First-principles data

γ′-Co3Ta; GGA-PBEsol; lowest Γ-point phonon frequency excluding acoustic modes (imaginary reported as negative): 172.1 cm^-1; directionally averaged linear coefficient of thermal expansion (CTE) at 300 K: 7.880 10⁻⁶/K; thermodynamic Grüneisen parameter γ_th at 300 K: 1.904; Cp (300 K): 95.80 J/(mol K); standard entropy at 298.15 K: 113.00 J/(mol K)
NaCl-type SnSe; GGA-PBEsol; directionally averaged linear coefficient of thermal expansion (CTE) at 300 K: 19.69 10⁻⁶/K; thermodynamic Grüneisen parameter γ_th at 300 K: 2.158; Cp (300 K): 50.86 J/(mol K); standard entropy at 298.15 K: 93.48 J/(mol K) [lab value: SnSe (Pnma): standard entropy 86.2 J/(mol K) (298 K); SnSe (orthorhombic, Pnma): heat capacity 12.7 cal/(mol K) (300 K)]
rock salt KI; GGA-PBEsol; directionally averaged linear coefficient of thermal expansion (CTE) at 300 K: 41.53 10⁻⁶/K; thermodynamic Grüneisen parameter γ_th at 300 K: 1.604; Cp (300 K): 52.22 J/(mol K); standard entropy at 298.15 K: 106.84 J/(mol K) [lab value: linear thermal expansion coefficient 42.6 10⁻⁶/K (313 K), Grüneisen parameter 1.47 (283 K), heat capacity 52.93 J/(mol K) (298 K), standard entropy 106.32 J/(mol K) (298.15 K)]
rock-salt RbBr in Fm-3m; PET-OMAD-S (machine-learned potential); directionally averaged linear coefficient of thermal expansion (CTE) at 300 K: 43.28 10⁻⁶/K; thermodynamic Grüneisen parameter γ_th at 300 K: 1.661; Cp (300 K): 52.60 J/(mol K); standard entropy at 298.15 K: 108.82 J/(mol K) [lab value: linear thermal expansion coefficient 38 10⁻⁶/K (NaCl type), Grüneisen parameter 1.43 (NaCl structure, 298 K, thermal expansion data), heat capacity 51.76 J/(mol K) (rock salt, single crystal, 295 K), standard entropy 108.9 J/(mol K) (298 K)]
cubic Laves phase Pt2La; GGA-PBEsol; lowest Γ-point phonon frequency excluding acoustic modes (imaginary reported as negative): 59.01 cm^-1; directionally averaged linear coefficient of thermal expansion (CTE) at 300 K: 10.31 10⁻⁶/K; thermodynamic Grüneisen parameter γ_th at 300 K: 2.421; Cp (300 K): 75.54 J/(mol K); standard entropy at 298.15 K: 132.00 J/(mol K)
orthorhombic AlYLa2 in Cmcm, No. 63; PBEsol, harmonic, at constant volume; harmonic C_v(298 K) from PBEsol: 96.8 J/(mol K)
Al2PAs in R3m; PET-OMAD-S (machine-learned potential); lowest Γ-point phonon frequency excluding acoustic modes (imaginary reported as negative): 56.63 cm^-1; directionally averaged linear coefficient of thermal expansion (CTE) at 300 K: 3.969 10⁻⁶/K; thermodynamic Grüneisen parameter γ_th at 300 K: 0.543; Cp (300 K): 86.08 J/(mol K); standard entropy at 298.15 K: 98.68 J/(mol K)
tetragonal BeRh2H2 in I4/mmm, No. 139; PBEsol, harmonic; PBEsol vibrational entropy S_vib at 298 K: 84.0 J/(mol K); minimum phonon wavenumber over wave vectors that double the unit cell (DFT-PBEsol, negative when imaginary): 63 cm^-1; highest Γ-point phonon frequency without LO-TO splitting (PBEsol): 1058 cm^-1; centroid of the PBEsol phonon density of states: 532 cm^-1; harmonic ZPVE at the GGA-PBEsol level: 98.9 meV per atom; ratio of upper to lower edge frequency of the lowest phonon band gap (PBEsol, 1 if no gap): 1.62
Na3Li in Fm-3m; PET-OMAD-S (machine-learned potential) (remark: doubtful); directionally averaged linear coefficient of thermal expansion (CTE) at 300 K: 56.21 10⁻⁶/K; thermodynamic Grüneisen parameter γ_th at 300 K: 1.216; Cp (300 K): 103.08 J/(mol K); standard entropy at 298.15 K: 176.56 J/(mol K)
tetragonal AlGaK in P4/nmm, No. 129; PBEsol, harmonic, at constant volume; harmonic C_v(298 K) from PBEsol: 71.7 J/(mol K)
LiMoN2 in R3m; PBEsol, quasi-harmonic to first order, at constant pressure, with the electrons' part, if any; C_p at 300 K (PBEsol): 79.2 J/(mol K)
tetragonal SnRe3As4P2 in I4/mmm, No. 139, element: Sn; a learned potential, harmonic, on a structure that the potential relaxed and DFT didn't; upper edge divided by lower edge of the lowest-frequency gap in the phonon spectrum computed with a machine-learning force field (1 without a gap): 1.04; ZPE (MLIP): 39.3 meV per atom; S_vib (298 K, MLIP): 275 J/(mol K); average vibrational frequency of Sn from a machine-learning potential: 160 cm^-1; MLIP-predicted per-axis RMS thermal displacement of Sn atoms at 298 K: 0.062 Å